Calculated properties

Al2Ru (#70) by PBEsol -> unit cell volume (24 atoms) 329.0 Å³